| Formula | Symmetry | Functional | Result |
|---|---|---|---|
| CrP4 (chromium tetraphosphide) | C2/c, monoclinic | vdW-DF3-opt2 | unit cell volume 296.8 Å³; number of formula units Z 4; volume per atom 14.84 Å³ |
| Ba4CaF10 | I4/m | HSE06 hybrid DFT | unit cell volume (30 atoms) 557.2 Å³; volume per atom 18.57 Å³ |
| ZnAlAsS | Pmn21, orthorhombic | r2SCANh | unit cell volume 169.1 Å³; number of formula units Z 2 |
| cochromite (cobalt(II) chromite) | - | r2SCAN meta-GGA | unit cell volume (56 atoms) 574.6 Å³ |
| Rb4AgH5 | R-3m, rhombohedral | HSE06 hybrid DFT | unit cell volume (hexagonal axes, Z = 3) 672.3 Å³ |
| MgCoC | P6222, hexagonal | DFT (PBE) | unit cell volume 185.8 Å³; number of atoms in the cell 18 |
| CsRb3H4 | Pm-3m, cubic | DFT (PBEsol) | unit cell volume 219.5 Å³; number of formula units Z 1; volume per atom 27.44 Å³ |
| Sn2Pt2S3Se5 | Pm | rVV10 | unit cell volume (12 atoms) 282.8 Å³ |
| WFe14Al | P4/mmm, tetragonal | r2SCAN meta-GGA | unit cell volume 192.2 Å³; number of atoms in the cell 16; volume per atom 12.01 Å³ |
| Y3Ag | P4/mmm | r2SCAN meta-GGA | unit cell volume 116.0 Å³; number of formula units Z 1 |
| PdRuIr2Te8 | P-1, triclinic | r2SCAN+rVV10 | unit cell volume (36 atoms) 865.4 Å³ |
| Li5ScO4 | P2/m, monoclinic | r2SCAN meta-GGA | unit cell volume 87.40 Å³; number of formula units Z 1 |